With r2SCAN + SOC, we obtain for electrons as charge carriers in C12H24CaCl2N6O7 in C2, No. 5 (remark: The electrons are so heavy that they may hop rather than move in bands, which the calculation assumes) a thermopower at 600 K for a doping level of 1e+18 cm⁻³ of -776 μV K⁻¹, a thermopower at 600 K for a doping level of 1e+19 cm⁻³ of -578 μV K⁻¹, a thermopower at 600 K for a doping level of 1e+20 cm⁻³ of -379 μV K⁻¹ and a thermopower at 600 K for a doping level of 1e+21 cm⁻³ of -174 μV K⁻¹.

Calculations on Cl4 Mo1 in P-31m, No. 162 with r2SCAN+U+rVV10 yield an energy separation to the next valence band of the same spin of 0.00 eV.

Calculations on Sn_Sb in schafarzikite-type ZnSb2O4 (in the growth environment that most promotes this defect) with r2SCAN with HSE06 band edges yield an E_form at the VBM (q = 0) of 1.65 eV and an E_form at the VBM (q = -1) of 3.15 eV.

Calculations on HfZr2S4Se2 in P-3m1 with optB88-vdW (remark: without LO-TO splitting) yield a top zone-centre optical mode of 329 cm^-1.